Calculated properties

| crystal | space group | theory | remark | magnetic moment per formula unit [μB] |
|---|---|---|---|---|
| monoclinic CeCoGa | C2/m, No. 12 | GGA-PBEsol | - | 0.00 |
| orthorhombic VSnO4 | Cmmm, No. 65 | AM05 | - | 1.00 |
| VPt3S2Se6 | Pm | HSE12s | another spin order may be lower | 1.73 |
| monoclinic BaMgF4 | C2/c, No. 15 | r²SCAN | - | 0.00 |
| rhombohedral Al6WO12 | R32, No. 155 | HSE06 | - | 0.00 |
| monoclinic Li4In3FeO8 | C2/m, No. 12 | r²SCAN | another spin order may be lower | 4.99 |
| tetragonal Na4Hg3O4 | P4/mmm, No. 123 | r2SCAN+rVV10 | - | 0.00 |
| Rb3Ce2USe6 | C2/m | r2SCAN+rVV10 | - | 5.00 |
| orthorhombic Y4Ni3Zn | Pmm2, No. 25 | r²SCAN | - | 0.00 |
| trigonal V2CH | P3m1, No. 156 | r²SCAN | - | 0.00 |
| hexagonal MnCu4In | P6_3mc, No. 186 | GGA-PBE | - | 4.36 |
| Sc4Co6InGa | P-3m1 | PBEsol+SOC | doubtful; another spin order may be lower | 1.45 |
| trigonal InGeSe3 | P-31m, No. 162 | vdW-DF3-opt2 | - | 0.00 |
| NaLiTlMgSbSe4 | R3m | r2SCAN+rVV10 | - | 0.00 |
| K2LiInSb2 | Ibam | GGA-PBE | - | 0.00 |
| monoclinic HgPu(PO4)2 | C2/m, No. 12 | r²SCAN | - | 4.00 |